We ran HSE06 on vanadium substituting for gallium in ordered Ga0.875Al0.125Sb in F-43m, #216 (site 24g at 0.0 0.25 0.25) and found that its transition level ε(0/-1) measured from the VBM is 0.66 eV and its transition level ε(0/-1) measured down from the CBM is 0.27 eV.
We ran DD-RSH-CAM on the Al_Ti defect in Ti2O(PO4)2 in P-1, #2 (site 2i at 0.14 0.38 0.31) (remark: further charges may be stable) and found that its transition level ε(0/-1) measured from the VBM is 3.14 eV and its transition level ε(0/-1) measured down from the CBM is 4.35 eV.
When the P_C–Ti_Si center in 4H-SiC is calculated with HSE06, the transition level ε(+1/0) measured from the VBM is 2.35 eV and the transition level ε(+1/0) measured down from the CBM is 0.79 eV.
We ran DD-RSH-CAM on Cu vacancy in La3CuO2S3 in Pnma (remark: further charges may be stable) and found that its transition level ε(0/-1) measured from the VBM is 0.54 eV and its transition level ε(0/-1) measured down from the CBM is 1.62 eV.
We ran HSE06 on an arsenic substitutional on gallium in non-crystalline InGaZnO (atomic ratio In:Ga:Zn:O = 14.3:14.3:14.3:57.1) (mean across sites) (remark: this method failed its lab check; a learned potential made the glass) and found that its transition level ε(+1/0) measured from the VBM is 1.50 eV, its transition level ε(+1/0) measured down from the CBM is 1.25 eV, its transition level ε(+2/0) measured from the VBM is 2.37 eV and its transition level ε(+2/0) measured down from the CBM is 0.32 eV.
When the P_Si defect in beta-Si3N4 in P63/m, #176 is calculated with PBE0 (remark: some electrons of P_Si(-3) may be the host's own), the transition level ε(-1/-3) measured from the VBM is 5.38 eV.
We ran PBE0 on a vacancy of O next to a vacancy of O in HfSiO4 in I41/amd and found that its transition level ε(+4/+2) measured from the VBM is 3.69 eV, its transition level ε(+2/+1) measured from the VBM is 3.78 eV, its transition level ε(+1/0) measured from the VBM is 4.48 eV, its transition level ε(0/-2) measured from the VBM is 6.52 eV, its transition level ε(-2/-3) measured from the VBM is 7.00 eV and its transition level ε(-3/-4) measured from the VBM is 7.26 eV.
When the V_Sb defect in stibnite Sb2S3 in Pnma, #62 (site 4c at 0.03 0.25 0.17) is calculated with HSE06 (remark: further charges may be stable), the transition level ε(+3/+1) measured from the VBM is 0.18 eV, the transition level ε(+3/+1) measured down from the CBM is 1.65 eV, the transition level ε(+1/-3) measured from the VBM is 0.89 eV and the transition level ε(+1/-3) measured down from the CBM is 0.95 eV.
When the Mg_Al defect in CuAu-ordered Ga0.5Al0.5N is calculated with r2SCAN with HSE06 band edges (remark: further charges may be stable), the transition level ε(0/-1) measured from the VBM is 0.80 eV and the transition level ε(0/-1) measured down from the CBM is 3.37 eV.
We ran r2SCAN+rVV10 with HSE06 band edges on the Sr_Ag defect in BaYAgTe3 in Cmcm, #63 and found that its transition level ε(+1/0) measured from the VBM is 1.33 eV and its transition level ε(+1/0) measured down from the CBM is 0.03 eV.
When the As_S defect in AgBiP2S6 in P-1, #2 (site 2i at 0.32 0.3 0.03) is calculated with r2SCAN+rVV10 with HSE06 band edges, the transition level ε(+1/-1) measured from the VBM is 0.72 eV and the transition level ε(+1/-1) measured down from the CBM is 1.19 eV.
We ran HSE06 on the Ge_Ga defect in half-Heusler TaPtGa (remark: further charges may be stable) and found that its transition level ε(+1/0) measured from the VBM is 1.63 eV and its transition level ε(+1/0) measured down from the CBM is 0.00 eV.